compound  symmetry  case  functional  result
GaRu₂Cr  Fm3̄m  fixed CrMn₂Ga cell  PBEsol+DMFT  Sommerfeld coefficient γ 24.464 mJ/(mol K²)
Zn₂Ge₃O₈  C2/m  -  DFT-r2SCAN  S_vib(50 K) 10 J/(mol K); S_vib(100 K) 44 J/(mol K); S_vib(200 K) 131 J/(mol K); S_vib(298 K) 213 J/(mol K); S_vib(600 K) 402 J/(mol K); S_vib(1000 K) 558 J/(mol K)
TiMoC  R3m  (11-20) surface, 4.5 Å film  PBEsol+DMFT  Sommerfeld coefficient γ 10.548 mJ/(mol K²)
Mo₆VTa₅  Immm  -  DFT-r2SCAN  energy above the convex hull 30 meV/atom; E_coh per atom 6.69 eV per atom; total DOS at the Fermi energy 0.61 per eV per atom; unenhanced Sommerfeld coefficient γ 17.3 mJ/(mol K²); calculated density 13.02 g/cc; formation energy per atom including spin-orbit coupling -0.172 eV per atom